Computed values

Ni2TlSe2 (space group I4/mmm, no. 139) was studied in SevenNet-l3i5 (machine-learned potential), where its unit-cell volume equals 202.1 Å³ and its number of atoms in the cell equals 10. Within PET-OMAD-S (machine-learned potential), ordered Cs0.5Rb0.5Cd4P2Bi (space group C2/m, no. 12) is found to have a unit-cell volume (32 atoms) of 887.5 Å³ and a volume per atom of 27.74 Å³. CuSi2P3 (space group Imm2, no. 44) was studied in PBEsol+D3(BJ), where its unit-cell volume (12 atoms) equals 206.3 Å³. LiGe3As3 (space group C2/m) was studied in r2SCAN+rVV10, where its unit-cell volume (Z = 4) equals 705.0 Å³. Within r2SCAN, Mg3CuAu6 (space group P2_1/m, no. 11) is found to have a unit-cell volume of 336.8 Å³ and a number of formula units Z of 2. Within r2SCAN, TiNi2Sn (space group Fm-3m, no. 225) is found to have a unit-cell volume (16 atoms) of 223.7 Å³ and a volume per atom of 13.98 Å³. Cr3Mo3Ge2 (space group R32, no. 155) was studied in HSE06, where its unit-cell volume (hexagonal axes) equals 317.9 Å³ and its number of atoms in the cell equals 24. BaGaH5 (space group P21) was studied in r2SCAN, where its unit-cell volume (Z = 2) equals 168.1 Å³. CoPt3Cu3 (space group Imm2) was studied in SevenNet-l3i5 (machine-learned potential), where its unit-cell volume (Z = 2) equals 188.7 Å³ and its volume per atom equals 13.48 Å³. Ge3Sb4 (space group R-3m) was studied in rev-vdW-DF2, where its unit-cell volume (hexagonal axes, Z = 3) equals 537.4 Å³ and its volume per atom equals 25.59 Å³. Within MACE-MPA-0 (machine-learned potential), YAu2Cu3O6 (space group C2/m) is found to have a unit-cell volume (24 atoms) of 367.9 Å³. Within LDA, Zr2CrFe3 (space group R-3m, no. 166) (remark: not the ground state; doubtful: it relaxed to a cell whose proportions differ from the given one's by over 8%) is found to have a unit-cell volume (hexagonal axes) of 237.7 Å³ and a number of atoms in the cell of 18. Within PBEsol, La3GaSi (space group P2_1/m, no. 11) is found to have a unit-cell volume of 260.5 Å³, a number of atoms in the cell of 10 and a volume per atom of 26.05 Å³. Within BLYP, strontium dioxide (space group I4/mmm, no. 139) is found to have a unit-cell volume (6 atoms) of 90.06 Å³. KMgP (space group P2_13, no. 198) was studied in r2SCANh, where its unit-cell volume (Z = 4) equals 330.5 Å³. cubic dicopper telluride was studied in r2SCAN, where its unit-cell volume equals 229.0 Å³ and its number of atoms in the cell equals 12. C15 ZrCr2 (space group Fd-3m) was studied in r2SCAN+rVV10, where its unit-cell volume equals 354.7 Å³ and its number of formula units Z equals 8. NaAu2Zn9 (space group I4_1/amd, no. 141) was studied in r2SCAN, where its unit-cell volume equals 788.6 Å³ and its number of atoms in the cell equals 48. Cs3PbCd2Cl9 (space group P-3m1) was studied in r2SCAN+rVV10, where its unit-cell volume (15 atoms) equals 458.4 Å³. GdIn3O6 (space group P-3m1, no. 164) was studied in r2SCAN, where its unit-cell volume equals 140.6 Å³ and its number of atoms in the cell equals 10. C5H13NO (space group P2_1/c, no. 14) was studied in r2SCAN+rVV10, where its unit-cell volume equals 592.0 Å³ and its number of atoms in the cell equals 80. PbO (space group R3) was studied in optB86b-vdW, where its unit-cell volume (hexagonal axes, 24 atoms) equals 479.0 Å³ and its volume per atom equals 19.96 Å³. MgLaPt2P2 (space group P-3m1) was studied in PBEsol, where its unit-cell volume equals 110.2 Å³ and its number of atoms in the cell equals 6. Within PET-MAD-S 1.6 (machine-learned potential), Rb4BeAsP (space group P1, no. 1) is found to have a unit-cell volume (Z = 3) of 776.3 Å³. 1T-rhodium ditelluride (space group P-3m1, no. 164) was studied in PBE+rVV10L, where its unit-cell volume equals 72.41 Å³ and its number of formula units Z equals 1. dimercury diiodide (space group I4/mmm, no. 139) was studied in PET-OMAD-S+D3(BJ) (machine-learned potential), where its unit-cell volume (8 atoms) equals 268.3 Å³. Ti4Ru3Zn (space group Pmmm, no. 47) was studied in r2SCAN, where its unit-cell volume (Z = 1) equals 116.8 Å³. Within HSE06, Hg8Cd7PtO16 (space group P2_1/c, no. 14) is found to have a unit-cell volume of 1055 Å³, a number of atoms in the cell of 64 and a volume per atom of 16.48 Å³. HgInBr (space group F-43m, no. 216) was studied in r2SCAN, where its unit-cell volume equals 422.9 Å³ and its number of formula units Z equals 4. Within MACE-MPA-0 (machine-learned potential), cubic perovskite barium zirconium oxide is found to have a unit-cell volume of 77.12 Å³, a number of atoms in the cell of 5 and a volume per atom of 15.42 Å³. Within PBEsol, sodium metathioantimonite (space group P4/mmm, no. 123) is found to have a unit-cell volume of 83.63 Å³, a number of formula units Z of 1 and a volume per atom of 20.91 Å³. TiNb2Mo4Al (space group R-3m) was studied in PET-OMat-S (machine-learned potential), where its unit-cell volume (hexagonal axes, Z = 3) equals 390.4 Å³ and its volume per atom equals 16.27 Å³.